Q: What does r2SCAN give for Pd8PtAl2 [C2/m, #12] (remark: metallic, and in good metals electrons carry most of the heat)?
A: The bulk/shear modulus ratio is 3.48, the speed of sound (longitudinal) is 4.73 km/s, the shear sound velocity is 2.16 km/s, the Debye sound velocity v_D is 2.43 km/s, the Debye temperature T_D is 296 K and the theoretical minimum κ_L is 0.84 W m⁻¹ K⁻¹.

Task: estimate the r2SCAN result for Ag2MgCr2O8 [Amm2, #38].
Answer: EFG tensor eigenvalue V_zz for Ag 4.02 ×10²¹ V/m², (V_xx − V_yy)/V_zz at the Ag site 0.94, EFG tensor eigenvalue V_zz for Mg -2.67 ×10²¹ V/m², (V_xx − V_yy)/V_zz at the Mg site 0.59, modulus of the magnesium nuclear quadrupole coupling e²Qq/h 12.9 MHz and highest nuclear quadrupole resonance frequency of magnesium 3.64 MHz